r2SCAN meta-GGA predicts that K2Se2O7 (space group C2/c, No. 15) has a K RMS displacement per axis at 298 K of 0.152 angstrom, a Se RMS displacement per axis at 298 K of 0.122 angstrom and an O RMS displacement per axis at 298 K of 0.165 angstrom.